SCAN run on tetragonal ordered Ga0.2Al0.8Sb (I-4m2) finished: mean electron effective mass = 0.13 electron masses
r2SCAN+rVV10 run on tetragonal Cs2Ca2BiAs (P4mm) finished: mean electron effective mass = 0.22 electron masses
r2SCAN run on rhombohedral Cs2TlSc3F12 (R-3m) finished: mean electron effective mass = 5.50 electron masses
r2SCAN run on tetragonal RbYS4 (P4/nbm) finished: mean electron effective mass = 0.64 electron masses
PBEsol run on monoclinic Ba4AsSbBr2 (P2/m) (remark: doubtful) finished: mean electron effective mass = 0.40 electron masses
HSE06+D3 run on C6H4BrNO3 (P21/c), at 3 GPa finished: mean electron effective mass = 1.59 electron masses
r2SCAN+rVV10 run on trigonal Rb2HfAs2S6 (P-3) finished: mean electron effective mass = 2.40 electron masses
r2SCAN run on monoclinic TlSbB2O6 (Cc) finished: mean electron effective mass = 1.30 electron masses
r2SCAN+rVV10 run on rhombohedral RbLaIn2Cl6 (R3) finished: mean electron effective mass = 14.00 electron masses
PBEsol run on monoclinic Ca4Cd2As2BiSb (Cm), on the lattice of Ca4Mg2As2BiSb finished: mean electron effective mass = 0.09 electron masses
HSE06 run on tetragonal MgIn2SiN4 (I-42m), +1.6% biaxial strain in the (001) plane finished: mean electron effective mass = 0.22 electron masses
r2SCAN+rVV10 run on rhombohedral SnS (R3m) finished: mean electron effective mass = 0.13 electron masses [lab value: SnS (orthorhombic, Pnma): electron mass 0.45 m_e (density-of-states)]
HSE06 run on B4 MgSe, -0.75% uniaxial strain along [11-20] finished: mean electron effective mass = 0.21 electron masses
r2SCAN run on BaAl4O7 (Pnma) finished: mean electron effective mass = 0.43 electron masses
mBJ run on tetragonal NaCaIrH6 (P4/nmm), +0.8% biaxial strain in the (001) plane finished: mean electron effective mass = 0.70 electron masses
PBEsol run on trigonal CsKTeSe (P3m1), on the lattice of CsRbTeSe finished: mean electron effective mass = 0.23 electron masses